1. β-Co: PBEsol (remark: doubtful) conventional cell volume (4 atoms) 39.70 Å³
2. Ti2TaRh3 intermetallic (space group P4/mmm, tetragonal): r2SCAN cell volume 89.94 Å³, number of formula units Z 1, volume per atom 14.99 Å³
3. Cs4PtO4 (space group C2/m): r2SCAN unit cell volume (18 atoms) 437.8 Å³
4. Sc3Y2Al2N7 (space group R-3m): PBEsol conventional cell volume (hexagonal axes, 42 atoms) 471.3 Å³